Calculated properties

NaLi2Nb3N6 in C2/m | r2SCAN | energy above the hull (EAH): 50 meV atom⁻¹ | energy of cohesion: 5.40 eV per atom | D_calc: 5.02 g/cm³
Mg2MnN3 in P-1 | PBEsol | net magnetic moment μ: 0.00 μB/atom
tetragonal CdSnP2(110) on tetragonal CdGeAs2(110) | r2SCAN+rVV10 with dielectric-dependent hybrid r2SCAN band edges (remark: not checked against measurements) | hole barrier from the film into the substrate: -0.37 eV | electron barrier from the substrate into the film: 0.47 eV
V4W4Mo3 in C2/m | r2SCAN | single-crystal elastic constant C46: -24.9 GPa
Bi3In3S8 in R-3m | HSE06 + spin-orbit coupling | σ/τ (undoped, 300 K): 170 ×10¹⁸ per Ω m s | σ/τ (undoped, 600 K): 170 ×10¹⁸ per Ω m s | σ/τ (undoped, 900 K): 170 ×10¹⁸ per Ω m s
AgCu2 in Cmcm | EAM (force field) (remark: doubtful: it relaxed to a cell whose proportions differ from the given one's by over 8%) | volume: 14.0 Å³ per atom
Ta6FeP2 in P-62m, +2.25% shear, axes [1-100] and [11-20] | HSE06 | computed band-gap energy: 0.00 eV
LaEuPd6Au4 in Immm | MACE-MPA-0 (machine-learned potential) | volume: 19.9 Å³ per atom
Y2MgGe2 in P4/mbm, (110) face, terminated by 2 Mg over Y | r2SCAN | WF: 3.73 eV
GeBSe4 in I41/a | r2SCAN+rVV10 | germanium 4s occupation number per atom: 1.3 | EF-referenced center of mass of the occupied Ge 4s partial DOS: -10.10 eV | germanium 4p occupation number per atom: 2.3 | boron 2p occupation number per atom: 2.4 | selenium 4p occupation number per atom: 4.2 | EF-referenced center of mass of the occupied Se 4p partial DOS: -3.18 eV
Ca2Ag4InAl3 in P-4m2 | r2SCAN | perceptual lightness L*: 89 | colour parameter a*: -5 | colour coordinate b*: 10 | chroma C*: 11
Zr6CN3 in R3, (01-12) face, terminated by 2 Zr over 2 N | r2SCAN | WF: 3.02 eV
RhZnGe in I4/mmm | r2SCAN | net magnetic moment μ: 0.00 μB/atom
RuAl(110)/VC(001) interface | r2SCAN+rVV10 | W_sep: 3.27 J/m2 | adhesion energy Wad (capped at twice the metal's surface energy): 3.27 J/m2 | equilibrium contact angle: 78 ° | equilibrium interfacial distance d0: 1.91 Å
Sr3Cu2Zn9 in Immm | r2SCAN | plasma frequency ωp: 4.79 eV | √⟨v_F²⟩: 6.27 ×10⁵ m/s | figure of merit ρ0λ: 14.7 ×10⁻¹⁶ Ω m² | lowest plasma frequency ωp: 3.89 eV | maximum plasma energy ħω_p: 5.53 eV | resistivity–mean free path product along the best axis: 11.6 ×10⁻¹⁶ Ω m²
Mo2CoRu in I4/mmm | r2SCAN | formation enthalpy: 0.12 eV per atom
Na2ZrSe3 in C2/m | r2SCAN | incompressibility: 39 GPa
Sc3AuAl2 in P4/mmm | PBEsol | incompressibility: 91 GPa
rocksalt MgSe in Fm-3m, (110)-plane biaxial strain: +3% | PBEsol | static dielectric constant: 22.2
WFe5B2 in I4/mcm | r2SCAN | net magnetic moment μ: 0.00 μB/atom
ZnSnAsP in R3m | r2SCAN | energy above the hull (EAH): 39 meV atom⁻¹ | energy of cohesion: 2.98 eV per atom | D_calc: 5.02 g/cm³ | ΔEf with SOC: -0.227 eV per atom
TlCu3Te3 in R-3 | r2SCAN+rVV10 | electric field gradient (EFG) Vzz at thallium nuclei: -9.45 ×10²¹ V/m² | asymmetry parameter of the electric field gradient at Tl: 0.00 | electric field gradient (EFG) Vzz at copper nuclei: 1.35 ×10²¹ V/m² | asymmetry parameter of the electric field gradient at Cu: 0.67 | unsigned quadrupole coupling constant (QCC) of Cu: 7.18 MHz | highest-frequency Cu NQR line: 3.85 MHz
Ta11W in Cmmm, (010) face, 6.9 Å thick film | PET-OMat-S (machine-learned potential) | surface energy γ: 2.27 J/m2
SrLaCuGaO5 in Cm | r2SCAN | lattice vibrational free energy at 50 K: 54 meV atom⁻¹ | lattice vibrational free energy at 100 K: 52 meV atom⁻¹ | lattice vibrational free energy at 200 K: 40 meV atom⁻¹ | lattice vibrational free energy at 298 K: 20 meV atom⁻¹ | lattice vibrational free energy at 600 K: -82 meV atom⁻¹ | lattice vibrational free energy at 1000 K: -273 meV atom⁻¹